[r2SCAN+rVV10] ZrSeSBr2 (#2): energy above hull = 11 meV/atom, cohesive energy = 4.28 eV/atom, density = 4.40 g/cm³
[r2SCAN+rVV10] ULi2Cl6 (#163): energy above hull = 27 meV/atom, cohesive energy = 4.05 eV/atom, density = 3.58 g/cm³, formation energy with spin-orbit coupling = -2.137 eV/atom
[r²SCAN] NbBa3KO6 (#167): energy above hull = 0.0 meV/atom, cohesive energy = 5.64 eV/atom, density = 5.56 g/cm³
[r²SCAN] RhSbP (#14): energy above hull = 0.0 meV/atom, cohesive energy = 4.42 eV/atom, density = 7.65 g/cm³, formation energy with spin-orbit coupling = -0.623 eV/atom
[r2SCAN+rVV10] Ga2HgLi2Br6 (#2): energy above hull = 113 meV/atom, cohesive energy = 2.73 eV/atom, density = 3.96 g/cm³, formation energy with spin-orbit coupling = -0.993 eV/atom
[r2SCAN+rVV10] MnGdKSe3 (#63): energy above hull = 23 meV/atom, cohesive energy = 4.43 eV/atom, density = 4.88 g/cm³
[r²SCAN] CeCa2F8 (#12): energy above hull = 28 meV/atom, cohesive energy = 5.48 eV/atom, density = 4.49 g/cm³
[r²SCAN] Na2CuU2S6 (C2/c): energy above hull = 41 meV/atom, cohesive energy = 4.62 eV/atom, density = 4.76 g/cm³, formation energy with spin-orbit coupling = -1.472 eV/atom
[r²SCAN] Sr2La3PaN6 (C2/m): energy above hull = 13 meV/atom, cohesive energy = 5.71 eV/atom, density = 6.95 g/cm³, formation energy with spin-orbit coupling = -1.509 eV/atom
[r²SCAN] Ti2NiAg2Se6 (#162): energy above hull = 52 meV/atom, cohesive energy = 3.93 eV/atom, density = 6.08 g/cm³
[r2SCAN+rVV10] Cs3SbSe3 (#198): energy above hull = 0.0 meV/atom, cohesive energy = 3.05 eV/atom, density = 4.29 g/cm³, formation energy with spin-orbit coupling = -1.159 eV/atom
[r2SCAN+rVV10] C14H12N2NiO4 (#14): energy above hull = 288 meV/atom, cohesive energy = 5.08 eV/atom, density = 1.81 g/cm³
[r2SCAN+rVV10] ordered Cs0.5Rb0.5PbSb (#156): energy above hull = 14 meV/atom, cohesive energy = 2.66 eV/atom, density = 5.91 g/cm³, formation energy with spin-orbit coupling = -0.425 eV/atom
[r²SCAN] ordered Ba1.5Ca1.5MoN4 (#19): energy above hull = 15 meV/atom, cohesive energy = 5.03 eV/atom, density = 4.76 g/cm³
[r²SCAN] PbCl2-type BaF2: energy above hull = 20 meV/atom, cohesive energy = 5.43 eV/atom, density = 5.43 g/cm³; vs experimental value: density 5.409 g/cm³ (orthorhombic); BaF2 (fluorite, Fm-3m): cohesive energy 5.29 eV per atom
[r2SCAN+rVV10] Na8As2Se (#12): energy above hull = 27 meV/atom, cohesive energy = 2.34 eV/atom, density = 2.58 g/cm³